DFT results

- RbLiO in Pnma: HSE06 volume of the conventional unit cell (12 atoms) 204.6 Å³
- BeMg3Se2Te2 in Pmm2: TM unit cell volume 213.1 Å³, number of formula units Z 1, volume per atom 26.64 Å³
- CdInPSe in Pmn2_1: r²SCAN unit cell volume (Z = 2) 217.3 Å³
- Zn2SiO4 in I-42m: PBEsol volume of the conventional unit cell (Z = 2) 172.6 Å³